Simulation summary

Within DFT (r2SCAN), PdPt2Ag4 [R-3m] is found to have an imaginary part of the interband dielectric function at 3 eV of 8.9 and an imaginary part of the interband dielectric function at 5 eV of 4.8.
Within hybrid DFT (HSE06), triclinic MnCoPd2Ni8 [P-1] (+1.6% equibiaxial strain in (001)) is found to have a magnetic moment of 1.16 μ_B/atom.
Within DFT (r2SCAN), hexagonal Zr3PdCu2Al3 [P-62m] is found to have an average Zr Bader charge of 1.48 e, an average Pd Bader charge of -3.13 e, an average Cu Bader charge of -2.18 e and an average Al Bader charge of 1.02 e.
orthorhombic CaMg2PtAl3Ge2 [Amm2] was studied in DFT (r2SCAN), where its compression modulus equals 84 GPa.
Within HSE06 with spin–orbit coupling, holes in MgB2O4 [C2/c] is found to have a peak τ-scaled power factor σS²/τ at 300 K of 26 ×10¹⁰ W/(m K² s), a peak τ-scaled power factor σS²/τ at 600 K of 35 ×10¹⁰ W/(m K² s) and a peak τ-scaled power factor σS²/τ at 900 K of 37 ×10¹⁰ W/(m K² s).
Within DFT (r2SCAN), orthorhombic CsOsNbO6 [Imma] is found to have a mean-field critical temperature of 221 K, a Curie–Weiss temperature of 221 K and a magnon bandwidth W of 128 meV.
Within r2SCAN+rVV10, monoclinic SrBiBS4 [C2/m] is found to have an average Bader volume per Sr atom of 19.4 Å³, an average Bader volume per Bi atom of 23.2 Å³, an average Bader volume per B atom of 3.8 Å³ and an average Bader volume per S atom of 28.7 Å³.
orthorhombic Sr4NiTaO8 [Cmmm] was studied in r2SCAN+U, where its ρ equals 6.18 g/cc and its decomposition energy (negative if stable) equals -13 meV atom⁻¹.
Within r2SCAN+rVV10, rhombohedral Y8BTe4S3 [R-3m] is found to have a 4d-projected local density of states at the Fermi level per eV per yttrium atom of 0.48, a 2p-projected local density of states at the Fermi level per eV per boron atom of 0.090, a 5s-projected local density of states at the Fermi level per eV per tellurium atom of 0.004, a 5p-projected local density of states at the Fermi level per eV per tellurium atom of 0.067 and a 3p-projected local density of states at the Fermi level per eV per sulfur atom of 0.041.
Within DFT (r2SCAN), orthorhombic La3Mg4Zn4 [Immm] is found to have a ρ of 4.85 g/cc.
BaRuGa3 [Pm-3m] was studied in DFT (r2SCAN), where its reflectance (λ = 450 nm) equals 43 %, its reflectance (λ = 550 nm) equals 43 %, its reflectance (λ = 633 nm) equals 43 % and its reflectance (λ = 650 nm) equals 42 %.
monoclinic Rb3As2 [C2/c] was studied in DFT (r2SCAN), where its cell length a equals 9.074 Å, its cell parameter along the b axis equals 9.286 Å and its c-axis lattice parameter equals 9.119 Å.